First-principles data

[r²SCAN+rVV10 shifted to the HSE06 gap] C8H4N8Tl2 (C2/c): refractive index in the long-wavelength limit = 2.03, ε_inf = 4.13, refractive index at 589 nm = 2.12, static electronic birefringence = 0.448, birefringence (λ = 589 nm) = 0.546, Abbe number V_d = 15